DFT results

Rb2MgZnAu2Te4 in C222
functional: DFT (PBEsol)
volume of the unit cell: 650.0 Å³
number of formula units Z: 2

pseudobrookite iron(III) titanate
functional: r2SCAN+U
unit cell volume: 366.7 Å³
number of atoms in the cell: 32
volume per atom: 11.46 Å³

In5AlAs4P2 in Pmm2
functional: SevenNet-l3i5 (machine-learned potential)
cell volume V (12 atoms): 329.8 Å³

MgCd5SeTe5 in P3m1
functional: r2SCAN meta-GGA
cell volume V (Z = 1): 405.1 Å³

TaSi2C3 in P63mc
functional: MACE-MPA-0 (machine-learned potential)
cell volume V: 142.1 Å³
number of atoms in the cell: 12

PbCl2-type BaBrCl in Pnma
functional: r2SCAN+rVV10
cell volume V (12 atoms): 387.7 Å³
volume per atom: 32.31 Å³

Ti2TaCu6 in P6/mmm
functional: EAM (force field)
unit cell volume (9 atoms): 125.1 Å³
volume per atom: 13.91 Å³

tungsten(IV) oxide in Pbcn
functional: r2SCAN meta-GGA
unit-cell volume: 131.8 Å³
number of formula units Z: 4
volume per atom: 10.99 Å³

manganese disulphide in Fd-3m
functional: MACE-MPA-0 (machine-learned potential)
unit cell volume: 901.6 Å³
number of formula units Z: 16
volume per atom: 18.78 Å³

aluminium(II) oxide in Imm2
functional: r2SCAN-L
conventional cell volume (8 atoms): 116.0 Å³

TiNbC2 in P4/mmm
functional: DFT (PBE)
unit cell volume (Z = 1): 43.12 Å³
volume per atom: 10.78 Å³

B2NAs in Pm
functional: PET-MAD-S 1.6 (machine-learned potential)
remark: doubtful: it relaxed to a cell whose proportions differ from the given one's by over 8%
conventional cell volume: 121.7 Å³
number of formula units Z: 3

WPd8 in I4/mmm
functional: r2SCAN meta-GGA
unit cell volume (18 atoms): 267.5 Å³
volume per atom: 14.86 Å³

WIrCo2 in Amm2
functional: r2SCAN meta-GGA
conventional cell volume: 203.7 Å³
number of atoms in the cell: 16
volume per atom: 12.73 Å³

FePd4 in I4/m
functional: r2SCAN meta-GGA
volume of the unit cell: 145.6 Å³
number of formula units Z: 2

L10 NiPt
functional: DFT (PBEsol)
cell volume (2 atoms): 25.65 Å³